Computed values

Crystal; Space group; Theory; Lowest q = 0 optical phonon frequency ν_opt (minus sign if imaginary) [cm-1]
Sr5Pt4; C2/m; MACE-MPA-0 (machine-learned potential); 38.70